First-principles data

Calculations on Ga3CuP2Se2 (P-4m2) with r²SCAN yield a d_NN(Ga–P) of 2.36 angstrom and a d_NN(Cu–Se) of 2.39 angstrom.